- monoclinic Ca2La2O5 (P21/c): DFT (r2SCAN) unit cell volume (36 atoms) 574.9 Å³, volume per atom 15.97 Å³
- orthorhombic CdEuPt (Pnma): DFT (r2SCAN) unit cell volume 276.6 Å³, number of atoms in the cell 12